First-principles data

We ran r2SCAN, with independent particles on Ti$_3$InN (Pm$\bar{3}$m, #221) and found that its imaginary part of the film's refractive index at 365 nm is 2.49 and its film refractive index at 365 nm is 2.22.

When MgB$_4$ (Pnma, #62) is calculated with r2SCAN+rVV10 with the gap of HSE06, with independent particles, the imaginary part of the film's refractive index at 365 nm is 0.81 and the film refractive index at 365 nm is 3.55.